Computed values

Co2GaGe (Fm-3m, #225), (1 1 0) surface, film 4.0 angstroms in thickness / r²SCAN / density of states within about 0.2 eV of the Fermi level 0.555 states/eV per atom / spin polarisation near the Fermi level -48.97 %
AuGeAs (P3m1, #156) / HSE06 / density of states within about 0.2 eV of the Fermi level 0.350 states/eV per atom / mean Fermi velocity 11.41 10⁵ m/s
MgScHf (P4/nmm, #129) / r²SCAN / density of states within about 0.2 eV of the Fermi level 0.873 states/eV per atom / Drude plasma energy (mean over directions) 3.229 eV / Drude plasma energy (in the basal plane) 3.751 eV / Drude plasma energy (along c) 1.770 eV / resistivity times mean free path, ρλ (mean over directions) 19.41 10⁻¹⁶ Ω m² / resistivity times mean free path, ρλ (in the basal plane) 14.24 10⁻¹⁶ Ω m²
TiNi2Si2 (P4/nmm, #129), (1 0 0) surface, film 5.4 angstroms in thickness / r²SCAN / density of states within about 0.2 eV of the Fermi level 0.695 states/eV per atom
Cd2SnSiSb4 (I-42m) / PBEsol+D3(BJ) / density of states within about 0.2 eV of the Fermi level 0.166 states/eV per atom
Nb3Ru3Ga2 (R3m) / PBEsol / density of states within about 0.2 eV of the Fermi level 0.739 states/eV per atom
BaPt3Ag2 (P6/mmm), on the lattice of BaPt3Cu2 / HSE06 / density of states within about 0.2 eV of the Fermi level 0.238 states/eV per atom
Ti3W4 (R-3m, #166), (0001) surface, film 6.3 angstroms in thickness / WC / density of states within about 0.2 eV of the Fermi level 1.431 states/eV per atom
Ti5W4Al (P4/mmm) / rMS-RPBEl / density of states within about 0.2 eV of the Fermi level 1.218 states/eV per atom
YPt (Pm-3m, #221) / MS-B86bl / density of states within about 0.2 eV of the Fermi level 0.506 states/eV per atom / mean Fermi velocity 8.694 10⁵ m/s / Drude plasma energy (mean over directions) 7.024 eV / resistivity times mean free path, ρλ (mean over directions) 8.839 10⁻¹⁶ Ω m²
Sr3CaZn2 (P4/mmm, #123) / PBEsol / density of states within about 0.2 eV of the Fermi level 0.818 states/eV per atom / shear modulus (Hill average) 14.91 GPa / Young's modulus (Hill average) 36.43 GPa / elastic constant C11 42.00 GPa / elastic constant C12 11.58 GPa / elastic constant C13 13.31 GPa
Hf2Co2Cu (P4/mbm, #127), using the Hf2Co2Au cell parameters / PBEsol+SOC / density of states within about 0.2 eV of the Fermi level 0.925 states/eV per atom
Sc2HfLi (P4/mmm) / r2SCAN+SOC / density of states within about 0.2 eV of the Fermi level 1.106 states/eV per atom
Al2B3N4Sb (Imm2, #44) / PBEsol / density of states within about 0.2 eV of the Fermi level 0.139 states/eV per atom
TaCo (P6_3/mmc, #194), (10-10) surface, film 4.3 angstroms in thickness / mBEEF / density of states within about 0.2 eV of the Fermi level 0.996 states/eV per atom / spin polarisation near the Fermi level -32.24 % / largest spin moment on one atom 1.690 μB
Li2PdAl (F-43m, #216) / PBEsol / density of states within about 0.2 eV of the Fermi level 0.368 states/eV per atom / mean Fermi velocity 8.445 10⁵ m/s / shear modulus (Hill average) 33.76 GPa / Young's modulus (Hill average) 88.08 GPa / elastic constant C11 97.07 GPa / elastic constant C12 64.08 GPa
CsRbNbCl4Br2 (I-4m2, #119), under uniaxial strain of +3% in the [001] direction / PBEsol / density of states within about 0.2 eV of the Fermi level 1.127 states/eV per atom / energy relative to the unstrained cell 1.013 meV/atom / uniaxial stress, positive in tension 0.406 GPa
TaPt (P4/mmm, #123), (1 1 0) surface, film 17.8 angstroms in thickness / r²SCAN / density of states within about 0.2 eV of the Fermi level 0.632 states/eV per atom
Hf3Ir2Cu (P4/mmm) / PBEsol / density of states within about 0.2 eV of the Fermi level 0.636 states/eV per atom
RhCd (P2_13, #198) / MS-B86bl / density of states within about 0.2 eV of the Fermi level 0.931 states/eV per atom
CaCu2Sn2 (C2/m, #12) / HSE06 / density of states within about 0.2 eV of the Fermi level 0.300 states/eV per atom
Sc2CuGa (P4/mmm, #123) / PBEsol / density of states within about 0.2 eV of the Fermi level 0.882 states/eV per atom / shear modulus (Hill average) 45.99 GPa / Young's modulus (Hill average) 118.4 GPa / elastic constant C11 171.6 GPa / elastic constant C12 29.64 GPa / elastic constant C13 76.61 GPa
θ-Al2Cu (I4/mcm, #140), biaxial ε∥ = +2.4%, (100) plane / HSE06 / density of states within about 0.2 eV of the Fermi level 0.311 states/eV per atom / energy relative to the unstrained cell 8.694 meV/atom / mean in-plane stress, positive in tension 2.863 GPa
CuO (P42/mmc), +0.75% biaxial strain in the (110) plane / PBEsol / density of states within about 0.2 eV of the Fermi level 0.553 states/eV per atom / mean Fermi velocity 3.025 10⁵ m/s / energy relative to the unstrained cell 0.479 meV/atom / mean in-plane stress, positive in tension 1.006 GPa
BaPd2P4 (I4/mmm, #139) / r2SCAN-L / density of states within about 0.2 eV of the Fermi level 0.268 states/eV per atom
ZrTiZn (P4/nmm, #129), using the ZrTiCu cell parameters / LDA / density of states within about 0.2 eV of the Fermi level 1.123 states/eV per atom
Ag2CuGeTe4 (I-42m, #121) / r²SCAN / density of states within about 0.2 eV of the Fermi level 0.472 states/eV per atom
CaMg6Y2 (P6/mmm, #191) / optB88-vdW / density of states within about 0.2 eV of the Fermi level 0.831 states/eV per atom
Sc2ZrN (Immm) / PBEsol / density of states within about 0.2 eV of the Fermi level 0.887 states/eV per atom / mean Fermi velocity 2.779 10⁵ m/s / Drude plasma energy (mean over directions) 3.569 eV / resistivity times mean free path, ρλ (mean over directions) 12.69 10⁻¹⁶ Ω m²
YB (R-3m, #166) / rev-vdW-DF2 / density of states within about 0.2 eV of the Fermi level 0.811 states/eV per atom / mean Fermi velocity 3.176 10⁵ m/s
Sn3Pb3Si2 (P3m1, #156), biaxial ε∥ = +1%, (0001) plane / MS1 / density of states within about 0.2 eV of the Fermi level 0.173 states/eV per atom / energy relative to the unstrained cell 1.098 meV/atom / mean in-plane stress, positive in tension 0.645 GPa
TiTaSi3C5 (P3m1, #156) / r²SCAN / density of states within about 0.2 eV of the Fermi level 0.383 states/eV per atom